Computed values

TaAlSi in Fdd2 by DFT (r2SCAN) -> mean Bader charge (Ta) 0.20 e, mean Bader charge (Al) 1.12 e, mean Bader charge (Si) -1.33 e
NiS<sub>6</sub>F<sub>2</sub> in C2/m, No. 12 by r2SCAN+rVV10 -> mean Bader charge (Ni) 1.28 e, mean Bader charge (S) 0.04 e, mean Bader charge (F) -0.75 e
TiCoPdGa in F-43m, No. 216 by DFT (r2SCAN) -> mean Bader charge (Ti) 1.43 e, mean Bader charge (Co) -0.38 e, mean Bader charge (Pd) -1.15 e, mean Bader charge (Ga) 0.10 e
Zr<sub>3</sub>AgZn<sub>2</sub> in P4/mmm, No. 123 by DFT (r2SCAN) -> mean Bader charge (Zr) 1.13 e, mean Bader charge (Ag) -1.16 e, mean Bader charge (Zn) -1.11 e
C<sub>26</sub>H<sub>22</sub>O<sub>10</sub> in P-1, No. 2 by r2SCAN+rVV10 -> mean Bader charge (C) 0.32 e, mean Bader charge (H) 0.18 e, mean Bader charge (O) -1.23 e
Ca<sub>2</sub>Ni<sub>12</sub>Cu<sub>5</sub> in R-3m, No. 166 by DFT (r2SCAN) -> mean Bader charge (Ca) 1.37 e, mean Bader charge (Ni) -0.20 e, mean Bader charge (Cu) -0.07 e
Cs2Zn3ScF12 in R-3m by DFT (r2SCAN) -> mean Bader charge (Cs) 0.95 e, mean Bader charge (Zn) 1.63 e, mean Bader charge (Sc) 2.25 e, mean Bader charge (F) -0.75 e
Rh<sub>2</sub>SnAs in P2<sub>1</sub>/c, No. 14 by DFT (r2SCAN) -> mean Bader charge (Rh) -0.38 e, mean Bader charge (Sn) 0.70 e, mean Bader charge (As) 0.07 e